Computed values

When BaSnF6 (R-3) is calculated with r²SCAN+rVV10, the total magnetic moment is 0.00 μB/formula unit.
When skutterudite CeOs4P12 is calculated with r²SCANh (remark: in its own antiferromagnetic order), the magnetic moment is 0.00 μB/formula unit.